First-principles data

crystal; space group; case; method; remark; result; experiment
As2Se3 (arsenic selenide); C2/m; (401) facet; r2SCAN meta-GGA; -; γ_surf 0.08 J/m²; -
AgCN (silver cyanide); P6mm; -; r2SCAN meta-GGA; -; "⟨ε∞⟩ 3.419; zero-frequency electronic refractive index (directional average) 1.849; birefringence Δn (ne − no) 0.273"; AgCN (R3m): refractive index = 1.685 (at 589 nm, in the basal plane, 298 K)
Ta5Sb4(310); I4/m; Sb (out of TaSb) termination above Ta, Sb, Ta (out of TaSb) and Ta; r2SCAN meta-GGA; -; direction-averaged surface stress (tensile positive) 0.4 N/m; -
HgBa4I5; Immm; -; r2SCAN+rVV10 shifted to the HSE06 gap; -; "calculated E_onset − Eg 0.20 eV; optical absorption edge at 10 μm⁻¹ (direct transitions only) 1.15 eV; direct absorption coefficient at 589 nm 8.5 per μm; η_max of an ideal 0.5 μm thick solar cell (direct transitions only) 13.1 %"; -
MoMgSrRaO6; F-43m; -; r2SCANh; -; calculated lowest direct bandgap 3.341 eV; -
TcCs2BrCl5; I4mm; -; HSE06 hybrid DFT; -; calculated electronic band gap 3.22 eV; -
RuHfSc; Amm2; -; r2SCAN meta-GGA; -; avg. Im ε_inter for λ from 800 to 2500 nm 26; -
scheelite-type lanthanum arsenate; -; at 600 K; r2SCAN meta-GGA; -; "frequency at 50% cumulative lattice thermal conductivity for 100 nm grains 79 1/cm; frequency at 90% cumulative lattice thermal conductivity for 100 nm grains 243 1/cm"; -
ZrSi2-type hafnium disilicide; -; Hf 4f core level, reference: hafnium, in space group 194; r2SCAN meta-GGA; -; "binding energy with respect to EF 14.47 eV; chemical shift of the core level 0.27 eV; initial-state contribution to the core-level shift 0.08 eV; core-level shift due to final-state effects 0.19 eV"; -
delafossite CuLaO2; R-3m; -; DFT-LDA; -; highest Γ phonon frequency (with NAC) 723 1/cm; -
Ga3Ni12V; P4/mmm; -; r2SCAN meta-GGA; -; "number of electrons in occupied 4p states per Ga atom 2.5; centre of gravity of the occupied Ga 4p states with respect to the Fermi energy -4.36 eV"; -
MgI2 (01-11) (P-3m1)/MnF2 (100) (P4_2/mnm); -; -; r2SCAN+rVV10; -; "separation work 0.35 J/m²; d_min (film–substrate) 1.97 angstrom; interfacial dipole shift -0.26 eV"; -
Tb2S3; Pnma; -; r2SCAN meta-GGA; -; Tb–S nearest-neighbor distance 2.75 angstrom; -
Ba2AgP2O8; C2/m; -; r2SCAN and HSE06; -; "wavenumber of the most intense infrared band 913 1/cm; IIR of the strongest band 3027 km/mol; IR intensity summed over all modes 8384 km/mol; highest polar longitudinal optical phonon frequency 1133 1/cm"; -
NbAlO3(-111); P-1; -; r2SCAN meta-GGA; -; surface ionization potential 4.54 eV; -
RhRuTiGe; F-43m; -; HSE06 hybrid DFT; -; lowest optical-branch frequency at the BZ center (negative for an imaginary mode) 74.03 1/cm; -
C5H6OS; P2_12_12_1; -; r2SCAN+rVV10; -; splitting of the top two valence bands 0.00 eV; -
Zn3Ag2Ca2; C2/m; -; r2SCAN meta-GGA; -; "avg. Bader charge (Ca) 1.36 e; avg. Bader charge (Ag) -0.89 e; avg. Bader charge (Zn) -0.31 e"; -
Y3Au2Zn9; Immm; -; r2SCAN meta-GGA; -; "number of electrons in occupied 4d states per Y atom 2.7; centre of gravity of the occupied Y 4d states with respect to the Fermi energy -2.22 eV; number of electrons in occupied 5d states per Au atom 9.7; centre of gravity of the occupied Au 5d states with respect to the Fermi energy -5.05 eV; number of electrons in occupied 3d states per Zn atom 10; centre of gravity of the occupied Zn 3d states with respect to the Fermi energy -7.53 eV"; -
Ni8Co; I4/mmm; -; PET-OMat-S (machine-learned potential); -; formation enthalpy -0.01 eV/atom; -
YMg (100) (Pm-3m)/MnS (100) (Fm-3m); -; -; r2SCAN+rVV10; this method failed a lab check: work of separation; separation work 1.94 J/m²; -
Fe3MnSe4; P-42m; As dopant on a Se site (As_Se), 1 in 16; PBEsol+DMFT; -; "largest local d moment surviving at long times in the paramagnet 1.910 Bohr magnetons; largest equal-time local magnetic moment of any d shell 2.559 Bohr magnetons"; -
Ba3As2P; P-62m; holes; r2SCAN with spin–orbit coupling; The undoped crystal's own electrons and holes change the coefficient by 10 μV/K or more up to 10¹⁸ per cm³ at 600 K and up to 10²⁰ at 900 K, and the second set's often at heavier doping and lower temperature too. Those values, of which some even have their sign reversed, hang on the gap, and on giving electrons and holes the same relaxation time. r2SCAN usually makes a gap too narrow. HSE06 gives these bands a gap of 0.91 eV; "highest power factor normalised by the relaxation time at 300 K 6.6 ×10¹⁰ W/(m K² s); highest power factor normalised by the relaxation time at 600 K 17 ×10¹⁰ W/(m K² s); highest power factor normalised by the relaxation time at 900 K 22 ×10¹⁰ W/(m K² s)"; -
ordered SnHgSe1.5Te0.5; R3m; -; PET-OMat-S (machine-learned potential); -; mean atomic volume 33.3 Å³ per atom; -